Calculated properties

crystal	symmetry	functional	result
AgNa7	Fm-3m, #225	r²SCAN	unit cell volume 1015 Å³; number of formula units Z 4; volume per atom 31.73 Å³
thortveitite-type scandium digermanate	-	rigid-ion Morse (force field)	volume of the conventional unit cell (22 atoms) 276.9 Å³
InHCl	I4/mmm	GGA-PBEsol	unit cell volume (12 atoms) 295.5 Å³; volume per atom 24.63 Å³
NpO2F2	R-3m	PET-OMat-S+D3(BJ) (machine-learned potential)	cell volume V (hexagonal axes, 15 atoms) 240.4 Å³; volume per atom 16.03 Å³
Al3AsP2	Imm2, #44	PET-OMat-S (machine-learned potential)	volume of the conventional unit cell 260.5 Å³; number of atoms in the cell 12
Ba4Bi4CaHg	I222, #23	GGA-PBEsol	cell volume V 796.0 Å³; number of atoms in the cell 20; volume per atom 39.80 Å³
NaTl-type LiZn	Fd-3m	LDA	unit cell volume 206.5 Å³; number of formula units Z 8
CSi14Sn	P-42m, #111	GFN1-xTB (tight binding)	unit cell volume (16 atoms) 332.4 Å³
rutile TiO2	P42/mnm	rev-vdW-DF2	unit cell volume 63.19 Å³; number of formula units Z 2; volume per atom 10.53 Å³
C9H11AlN2	C2/m, #12	r2SCAN+rVV10	unit cell volume (Z = 4) 885.0 Å³; volume per atom 9.620 Å³
NbSi4Ti3	Pmmm, #47	r²SCAN	cell volume 118.4 Å³; number of atoms in the cell 8; volume per atom 14.80 Å³
CuO4SnZn2	Pmm2, #25	MACE-MPA-0 (machine-learned potential)	conventional cell volume (8 atoms) 117.0 Å³; volume per atom 14.62 Å³
C4H8N2O2Se	P-1, #2	r2SCAN+D3(BJ)	unit cell volume 326.8 Å³; number of formula units Z 2; volume per atom 9.613 Å³
AgCu4Ni3	Pmm2, #25	EAM (force field)	unit cell volume (8 atoms) 98.92 Å³; volume per atom 12.37 Å³
C5H6O3	P212121, #19	r2SCAN+rVV10	cell volume 481.6 Å³; number of formula units Z 4; volume per atom 8.600 Å³
Ga2Ta3	P4/mbm, #127	GGA-PBEsol	volume of the conventional unit cell (Z = 2) 161.6 Å³